First-principles data

trigonal NaMg2As2H in P3m1 by PBE => unit-cell volume (6 atoms) 127.4 Å³
hexagonal Zr3In in P63/mmc by MS1 => unit-cell volume 178.5 Å³, number of atoms in the cell 8
Sc3ZnN in P63/m by r2SCAN => unit-cell volume (Z = 2) 173.6 Å³
LaScY2O6 in R3 by LDA => unit-cell volume (hexagonal axes, Z = 3) 414.6 Å³
monoclinic ScCu2AlO4 in C2/m by PBEsol => unit-cell volume (Z = 2) 180.6 Å³
tetragonal Mn2Ni9Te in P4/mmm by r2SCAN => unit-cell volume (12 atoms) 141.4 Å³
tetragonal CuAgAl2O4 in I-4 by BLYP => unit-cell volume 202.4 Å³, number of formula units Z 2
LiNbO3-type ZnTiO3 by r2SCAN+U => unit-cell volume (hexagonal axes) 308.1 Å³, number of formula units Z 6
RuPt2Al3 in P-3m1 by r2SCAN => unit-cell volume (6 atoms) 83.40 Å³
zinc-blende Si0.5Ge0.5 by PBE => unit-cell volume (8 atoms) 176.8 Å³, volume per atom 22.10 Å³
LaNiC in P42/mmc by r2SCAN => unit-cell volume 103.7 Å³, number of formula units Z 2, volume per atom 17.29 Å³
cubic BaNi4InO7 in F-43m by r2SCAN => unit-cell volume 660.4 Å³, number of formula units Z 4
orthorhombic CsBaBr3 in Cmcm by HSEsol => unit-cell volume 842.8 Å³, number of atoms in the cell 20
cubic NbAgNi4 in F-43m by optB88-vdW => unit-cell volume 307.9 Å³, number of formula units Z 4
rhombohedral MnPbSTe in R3m by PBE (remark: not the ground state) => unit-cell volume (hexagonal axes, Z = 3) 312.9 Å³
hexagonal La5Ge3 in P63/mcm by r2SCAN+rVV10 => unit-cell volume 483.5 Å³, number of formula units Z 2